Computed values

Within r2SCAN+rVV10 with HSE06 band edges, Li on Hg's site in HgTe (P3221) (in the growth that favours it most) (remark: further charges may be stable) is found to have a formation energy with Fermi level at valence band top (charge +1) of 0.50 eV and a formation energy with Fermi level at valence band top (charge -1) of 0.63 eV.